Calculated properties

Zr2V4Zn3C3 (space group No. 15) | DFT (r2SCAN) | energy above hull: 0.0 meV/atom | cohesive energy: 5.38 eV/atom | states at Fermi level: 0.45 per eV per atom | unenhanced Sommerfeld coefficient: 12.7 mJ/(mol K²) | density: 6.62 g/cm³